Computed values

vdW-DF run on Rb2LiInCl6 (space group R-3m) finished: unit-cell volume (hexagonal axes, 60 atoms) = 1743 Å³, volume per atom = 29.04 Å³
r2SCAN run on ScAlTa2O8 (space group Imm2) finished: unit-cell volume (Z = 2) = 265.9 Å³, volume per atom = 11.08 Å³
RPBE run on aluminum oxide (space group R-3) finished: unit-cell volume (hexagonal axes) = 280.1 Å³, number of atoms in the cell = 30
r²SCAN+D4 run on C16H4Br4N4 (space group P-1) finished: unit-cell volume (28 atoms) = 380.1 Å³